First-principles data

compound, symmetry, functional, result
ordered LiTa0.75Nb0.25O3, "R3, rhombohedral", PBEsol, "cell volume (hexagonal axes, 60 atoms) 631.0 Å³"
lithium nickel silicate (Li2NiSiO4), "Fmm2, orthorhombic", PBEsol, unit cell volume 318.6 Å³; number of formula units Z 4